Q: What does r2SCAN give for Na2CeMnSe4 (P2/m)?
A: The electron m* (∥ b) is 8.6 m_0.

Task: estimate the HSE06 result for Fe5Pt3 (I4/mmm).
Answer: magnetization M 2.15 μB/atom

Task: estimate the r2SCAN result for orthorhombic BaF₂ (Pnma, #62) (at 300 K).
Answer: intragranular κ_lat along the a axis (grain size 100 nm) 1.4 W/(m K), intragrain lattice thermal conductivity along b for a grain size of 100 nm 1.4 W/(m K) and lattice thermal conductivity along the c axis within a single 100 nm grain 1.2 W/(m K)

Q: What does r2SCAN give for cubic Cr1 Fe7 (Fm3̄m, #225)?
A: The CIELAB lightness L* is 81, the color coordinate a* is -3, the colour coordinate b* is 3 and the CIE 1976 a,b chroma is 5.